Simulation summary

r²SCAN predicts that AuZn2Ga8 (C2/m, monoclinic) has an ε′(633 nm) of -24 and an imaginary dielectric function ε2(633 nm) of 34.